Calculated properties

Calculations on monoclinic CoMnF6 (space group #13) with r2SCAN+U yield a volume of the unit cell of 194.7 Å³ and a number of atoms in the cell of 16.
With DFT-PBEsol, we obtain for monoclinic In8Bi2AsP3 (space group #6) a volume of the conventional unit cell of 343.2 Å³ and a number of formula units Z of 1.